{"formula": "tetragonal Ti2NiPd5", "sg": "I4/mmm, #139", "xc": "PET-OMat-S (machine-learned potential)", "cell volume V [Å³]": 233.5, "number of atoms in the cell": 16, "volume per atom [Å³]": 14.59}
{"formula": "Ba2CaRuO6", "sg": "I4/m", "xc": "DFT-r2SCAN", "remark": "not the ground state; doubtful", "unit cell volume [Å³]": 290.4, "number of atoms in the cell": 20}
{"formula": "rock-salt InSe", "sg": "Fm-3m, #225", "xc": "DFT (LDA)", "cell volume V [Å³]": 191.5, "number of formula units Z": 4}
{"formula": "tetragonal LiLaTa2O7", "sg": "I-4m2, #119", "xc": "DFT-r2SCAN", "volume of the unit cell (Z = 2) [Å³]": 296.5}
{"formula": "rhombohedral GaAl6Sb7", "sg": "R3m, #160", "xc": "PBEsol+D3(BJ)", "unit cell volume (hexagonal axes) [Å³]": 1191, "number of formula units Z": 3}
{"formula": "Ag2CrZr2S6", "sg": "P2/c", "xc": "DFT-r2SCAN", "unit cell volume [Å³]": 444.4, "number of formula units Z": 2}
{"formula": "monoclinic Rb2N2O3SeS2", "sg": "Pm, #6", "xc": "DFT-PBEsol", "volume of the conventional unit cell (10 atoms) [Å³]": 227.4}
{"formula": "orthorhombic Cd4SeTe3", "sg": "Pmm2, #25", "xc": "DFT-PBEsol", "cell volume [Å³]": 261.1, "number of formula units Z": 1}